Computed values

hexagonal Nb3CN2 [P-6m2, #187] by PET-OMat-S (machine-learned potential) -> conventional cell volume (6 atoms) 68.00 Å³
rhombohedral W4Re2C5 [R-3m, #166] by DFT (r2SCAN) -> cell volume (hexagonal axes) 352.8 Å³, number of atoms in the cell 33, volume per atom 10.69 Å³
rocksalt TiC [Fm-3m, #225] by DFT-PBEsol -> cell volume V (8 atoms) 79.12 Å³, volume per atom 9.890 Å³
cubic MgPtSi [F-43m, #216] by DFT-PBEsol -> unit cell volume (Z = 4) 207.2 Å³
trigonal ordered Ge0.875Sn0.125 [P3m1, #156] by DFT-PBEsol -> unit cell volume 194.0 Å³, number of atoms in the cell 8
tetragonal Ca3HfCrO7 [I4mm, #107] by DFT (r2SCAN) -> unit cell volume (24 atoms) 304.5 Å³
monoclinic BiRh2Te3 [Pc, #7] by DFT (r2SCAN) -> volume of the unit cell (12 atoms) 279.1 Å³, volume per atom 23.26 Å³
orthorhombic Hf4N [Cmmm, #65] by DFT (r2SCAN) -> cell volume V (Z = 2) 185.3 Å³, volume per atom 18.53 Å³
alpha-UH2O4 by PBEsol+U+SOC -> conventional cell volume (28 atoms) 294.3 Å³
C15 Mg2La [Fd-3m, #227] by PET-OMAD-S (machine-learned potential) -> cell volume V (Z = 8) 655.5 Å³, volume per atom 27.31 Å³
rhombohedral Zr5As2Te4 [R-3m, #166] by DFT (r2SCAN) -> conventional cell volume (hexagonal axes) 823.7 Å³, number of formula units Z 3
trigonal In3AsSb2 [P3m1, #156] by DFT-PBE -> cell volume V 205.2 Å³, number of atoms in the cell 6
monoclinic Bi2FeTe5 [Pm, #6] by r2SCAN+rVV10 -> volume of the unit cell 559.2 Å³, number of formula units Z 2, volume per atom 34.95 Å³
hexagonal Sc3Ir2Mg3 [P-62m, #189] by MACE-MPA-0 (machine-learned potential) -> unit cell volume (8 atoms) 157.8 Å³
Ni2AgInSb [P3m1] by DFT-PBEsol -> cell volume (5 atoms) 83.43 Å³
tetragonal InGaMoO6 [P4_2nm, #102] by DFT (r2SCAN) -> cell volume V (18 atoms) 202.9 Å³, volume per atom 11.27 Å³
orthorhombic La2AgAuIn4 [Amm2, #38] by SG4 -> cell volume V (Z = 2) 384.0 Å³
cubic Ni [Im-3m, #229] by DFT-PBE -> cell volume V 21.97 Å³, number of atoms in the cell 2
MoTcTe2 [P-6] by r2SCAN+rVV10 -> conventional cell volume 318.7 Å³, number of atoms in the cell 12, volume per atom 26.56 Å³
orthorhombic InAsO4 [Cmmm, #65] by DFT-PBEsol -> unit-cell volume 133.0 Å³, number of atoms in the cell 12, volume per atom 11.08 Å³
tetragonal Pb2SnTiO6 [P4/mmm, #123] by DFT (LDA) -> cell volume 125.0 Å³, number of atoms in the cell 10, volume per atom 12.50 Å³
hexagonal CaHgAs [P6_3/mmc, #194] by DFT (LDA) -> unit cell volume (Z = 2) 132.9 Å³
AlGaBi2O8 [Immm] by MACE-MPA-0 (machine-learned potential) -> volume of the conventional unit cell 290.4 Å³, number of atoms in the cell 24, volume per atom 12.10 Å³
trigonal Li2SnN2 [P-3m1, #164] by DFT (r2SCAN) -> cell volume V 49.95 Å³, number of atoms in the cell 5, volume per atom 9.990 Å³
TiNbGe4 [F222] by DFT-PBEsol -> volume of the conventional unit cell 376.6 Å³, number of formula units Z 4
tetragonal Y2ScAg [P4mm, #99] by DFT-PBEsol -> cell volume V 101.2 Å³, number of formula units Z 1
monoclinic Ag3SnAs7 [P2_1/m, #11] by DFT (r2SCAN) -> unit cell volume 514.1 Å³, number of atoms in the cell 22
tetragonal MgZrV2Ge2 [I4mm, #107] by DFT-PBEsol -> cell volume (Z = 2) 197.6 Å³, volume per atom 16.47 Å³
rhombohedral CaHfO3 [R-3, #148] by r2SCAN+D3(BJ) -> cell volume (hexagonal axes) 401.0 Å³, number of atoms in the cell 30
monoclinic CdCrF5 [C2/c, #15] by r2SCAN+U -> volume of the unit cell (28 atoms) 387.5 Å³
hexagonal Na3Bi [P6_3/mmc, #194] by PET-OMat-S (machine-learned potential) -> unit-cell volume (Z = 2) 255.3 Å³, volume per atom 31.91 Å³
ScAlN2 [P4/mmm] by DFT (LDA) -> unit cell volume 38.84 Å³, number of formula units Z 1